3R-MoSSe in R3m by vdW-DF-C09 => volume of the unit cell (hexagonal axes) 167.0 Å³, number of formula units Z 3
ScInSi2O7 in C2 by SevenNet-0 (machine-learned potential) => volume of the unit cell 267.2 Å³, number of formula units Z 2